Tl2ReBr6 (P-1) was studied in r²SCAN+rVV10, where its magnetization M equals 0.0 μB per atom.
YTaOsPtSb2 (Pmn2_1) was studied in r²SCAN, where its magnetization M equals 0.0 μB per atom.
Within r²SCAN, Fe5RhPd4 (P4/mmm) is found to have a magnetization M of 1.8 μB per atom.
TiCuZn11 (C2/m) was studied in r²SCAN, where its magnetization M equals 0.0 μB per atom.